| Formula | Symmetry | Functional | Remark | Result |
|---|---|---|---|---|
| BaTaNbO6 | Cm, monoclinic | GGA-PBEsol | - | conventional cell volume 278.6 Å³; number of atoms in the cell 18 |
| Cs2CeNp2S6 | C2/m, monoclinic | r²SCAN+rVV10 | - | conventional cell volume (22 atoms) 720.5 Å³ |
| AlNbRu2Co2 | Imm2, orthorhombic | r²SCAN | - | conventional cell volume (Z = 2) 162.2 Å³; volume per atom 13.52 Å³ |
| Sb(SO4)F3 | P212121, orthorhombic | HSE06+D3 | - | conventional cell volume (Z = 4) 493.9 Å³; volume per atom 13.72 Å³ |
| Cd2Zn4S3Te3 | Cm, monoclinic | GGA-PBE | - | conventional cell volume (24 atoms) 636.4 Å³ |
| ThZnSi | P63/mmc, hexagonal | r²SCAN | - | conventional cell volume (Z = 2) 125.8 Å³ |
| CsPN2 | Fd-3m, cubic | r²SCAN | - | conventional cell volume (32 atoms) 442.3 Å³ |
| Mg2CdO3 | P-3m1, trigonal | r²SCAN | - | conventional cell volume 63.24 Å³; number of atoms in the cell 6 |
| V4Se3S5 | Cm, monoclinic | HSE06+D3(BJ) | doubtful | conventional cell volume 421.2 Å³; number of formula units Z 2 |
| Ti3Co2Al3 | P-62m, hexagonal | EAM (force field) | doubtful: it relaxed to a cell whose proportions differ from the given one's by over 8% | conventional cell volume 130.4 Å³; number of atoms in the cell 8 |
| Nb2AlSn3 | Fdd2 | GGA-PBEsol | - | conventional cell volume (Z = 8) 1025 Å³ |
| SrTa2O6 | P-31m | LDA | - | conventional cell volume (9 atoms) 123.9 Å³ |
| K2HF | P4/mmm | PET-MAD-S 1.6 (machine-learned potential) | - | conventional cell volume (4 atoms) 80.29 Å³; volume per atom 20.07 Å³ |
| MgY2SiN4 | I-42m, tetragonal | GGA-PBEsol | - | conventional cell volume 227.2 Å³; number of formula units Z 2 |
| Ta3WC2 | P3m1, trigonal | PET-MAD-S 1.6 (machine-learned potential) | - | conventional cell volume 80.63 Å³; number of atoms in the cell 6; volume per atom 13.44 Å³ |
| Li2YScTe4 | Cmmm, orthorhombic | r²SCAN | - | conventional cell volume (Z = 2) 433.0 Å³; volume per atom 27.06 Å³ |
| LiSr2AlGe2 | Pmmn | r²SCAN | - | conventional cell volume 303.2 Å³; number of formula units Z 2 |
| SnSi3 | Cm, monoclinic | LDA | - | conventional cell volume (16 atoms) 359.5 Å³ |
| CoCu2 | Fm-3m | GGA-PBEsol | - | conventional cell volume 160.3 Å³; number of formula units Z 4 |
| ZnPdV2O6 | P2/m, monoclinic | r²SCAN+U | - | conventional cell volume (20 atoms) 222.2 Å³ |
| ZrNi2Si2 | I4/mmm, tetragonal | r²SCAN | - | conventional cell volume 135.6 Å³; number of atoms in the cell 10 |
| Ni | - | GGA-PBE | - | conventional cell volume 43.56 Å³; number of atoms in the cell 4; volume per atom 10.89 Å³ |
| PtAu14Sn | Amm2, orthorhombic | r²SCAN | - | conventional cell volume (Z = 2) 564.8 Å³ |
| K3ErI6 | Fm-3m, cubic | PET-OMat-S (machine-learned potential) | - | conventional cell volume (Z = 4) 2045 Å³ |